Simulation summary

We ran DFT (r2SCAN) on ordered PdIn$_{0.25}$Ga$_{0.75}$ [No. 146] and found that its unscreened intraband plasma energy is 4.70 eV, its lowest principal unscreened plasma frequency is 4.61 eV, its lowest plasmon frequency is 13.20 eV, its solar absorptance of an opaque sample is 41 %, its visible light transmittance of a 10 nm film is 19 % and its spectral width of the indefinite-permittivity range is 0.00 eV.
When the (001) face of ScGa$_{2}$AlO$_{6}$ [No. 15] (10.3 Å slab) is calculated with r²SCAN+rVV10, the surface IP is 6.81 eV.
We ran DFT (r2SCAN) on ScIr$_{2}$Ga [No. 123] and found that its wavelength of the dip in R(λ) is 400 nm and its reflectance at the local minimum of the reflection spectrum is 38 %.
We ran DFT (r2SCAN) on MnP-type PdGe [No. 62] (at p = 7.5 GPa) and found that its mean density of states in a window of roughly ±0.2 eV centred on E$_{F}$ is 0.221 states/eV per atom.
When MnMoBO$_{4}$ [No. 4] is calculated with hybrid DFT (HSE06), the volume per atom is 10.2 Å³ per atom.
We ran HSE06 with spin–orbit coupling on n-type carriers in SrPt$_{4}$P$_{6}$ [No. 15] and found that its 300 K Seebeck coefficient when doped to 1e+18 carriers per cubic centimeter is -416 uV/K, its 300 K Seebeck coefficient when doped to 1e+19 carriers per cubic centimeter is -224 uV/K, its 300 K Seebeck coefficient when doped to 1e+20 carriers per cubic centimeter is -75 uV/K and its 300 K Seebeck coefficient when doped to 1e+21 carriers per cubic centimeter is -29 uV/K.
When Ca6Sn2NF [Fm-3m] (temperature: 600, bands: hse06, carriers: holes, doping: 19) is calculated with perturbation theory (r²SCAN), the ε$_{∞}$ (AMSET input) is 14.4.
We ran DD-RSH-CAM on $\mathrm{La_{Zr}}$ in ordered Hf$_{0.5}$Zr$_{0.5}$O$_{2}$ [No. 65] (remark: further charges may be stable) and found that its (+/0) thermodynamic transition level above the valence band edge is 0.92 eV, its (+/0) thermodynamic transition level below the conduction band edge is 5.52 eV, its (0/-) thermodynamic transition level above the valence band edge is 1.32 eV and its (0/-) thermodynamic transition level below the conduction band edge is 5.13 eV.